With HSE06, we obtain for NpPbK2S4 (P2/m, No. 10) a calculated least direct gap of 1.89 eV.

Calculations on Ag4SF4 (C2/m, No. 12) with r2SCAN yield a plasma frequency of 2.33 eV, a rms Fermi velocity of 2.76 ×10⁵ m/s, a resistivity times mean free path of 27.6 ×10⁻¹⁶ Ω m², a lowest plasma frequency of 1.21 eV, a highest plasma frequency of 3.48 eV and a resistivity times mean free path along best axis of 13.8 ×10⁻¹⁶ Ω m².